Calculated properties

Compound	Space group	Functional	Remark	Result	expt.
amorphous 24.2Al2O3–48.4SnO2–27.3ZnO (mol%)	-	r2SCAN+rVV10	a learned potential made the glass	density ρ 5.235 g/cm3; modulus of elasticity in tension 133.104 GPa; mean cationic coordination number ⟨CN⟩ 5.061; mean bond length 1.961 angstrom; formation energy -2.269 eV/atom	-
a-As27Si20S53	-	a learned potential	-	density ρ 2.373 g/cm3; number density 33.36 atoms/nm³; mean coordination number ⟨r⟩ 2.681	-
Re2W4C5	R3m	DFT-r2SCAN	-	density ρ 16.40 g/cm3; E_hull (compound itself excluded from the hull) 58 meV atom⁻¹; E_coh 7.82 eV/atom; DOS(E_F) 0.27 per eV per atom	-
Al4ThC4	I4/m	DFT-r2SCAN	-	density ρ 5.73 g/cm3; E_hull (compound itself excluded from the hull) -29 meV atom⁻¹; E_coh 5.98 eV/atom	-
Al4In2P3As3	P3m1	DFT-r2SCAN	-	density ρ 3.874 g/cm3; mean NN distance 2.435 angstrom; a 4.041 angstrom; cell parameter along the c axis 19.86 angstrom; average of the 4 shortest interatomic distances from the As site 2.516 angstrom	-
TiAl3-type Ga3Nb	-	DFT-r2SCAN	-	density ρ 8.00 g/cm3; E_hull (compound itself excluded from the hull) -21 meV atom⁻¹; E_coh 4.09 eV/atom; DOS(E_F) 0.15 per eV per atom	-
amorphous As13Te63Se24	-	r2SCAN+rVV10	a learned potential made the glass	density ρ 5.34 g/cm3	-
Al2NiCsSi	P4/nmm	r2SCAN+rVV10	-	density ρ 4.30 g/cm3; E_hull (compound itself excluded from the hull) 111 meV atom⁻¹; E_coh 3.88 eV/atom; DOS(E_F) 0.21 per eV per atom	-
amorphous Hf92Te8 oxide	-	r2SCAN+rVV10	a learned potential made the glass	density ρ 9.141 g/cm3; modulus of elasticity in tension 132.875 GPa; mean cationic coordination number ⟨CN⟩ 6.340; mean bond length 2.107 angstrom; formation energy -3.509 eV/atom	-
In4AuCo7	P-6m2	DFT-r2SCAN	-	density ρ 9.676 g/cm3; mean NN distance 2.536 angstrom; a 4.440 angstrom; cell parameter along the c axis 10.74 angstrom; average first-shell bond length around the Co site 2.820 angstrom	-
CaAl2O4	P21/m	DFT-r2SCAN	-	density ρ 3.64 g/cm3; E_hull (compound itself excluded from the hull) -13 meV atom⁻¹; E_coh 6.27 eV/atom	CaAl2O4 (P21/c): density = 2.98 g/cm³
amorphous 37.9In2O3–31.7HfO2–30.3SnO2 (mol%)	-	r2SCAN+rVV10	a learned potential made the glass	density ρ 7.387 g/cm3; modulus of elasticity in tension 114 GPa; mean cationic coordination number ⟨CN⟩ 5.84; mean bond length 2.123 angstrom; formation energy -2.25 eV/atom	-
Hf3GeN	Cmcm	DFT-r2SCAN	-	density ρ 12.82 g/cm3; E_hull (compound itself excluded from the hull) -19 meV atom⁻¹; E_coh 6.77 eV/atom; DOS(E_F) 0.40 per eV per atom	-
ScLaSr2O5	P-421m	DFT-r2SCAN	-	density ρ 5.27 g/cm3; E_hull (compound itself excluded from the hull) 48 meV atom⁻¹; E_coh 6.26 eV/atom	-
L12 Rh3Ta	-	revTPSS	-	density ρ 14.27 g/cm3; DOS(E_F) 0.47 per eV per atom	-
Al3AgSr2Ge4	P-4m2	DFT-r2SCAN	-	density ρ 5.03 g/cm3	-